Simulation summary

Task: estimate the GW (G0W0@r2SCAN) result for cotunnite-type SrH2.
Answer: computed band gap 5.4 eV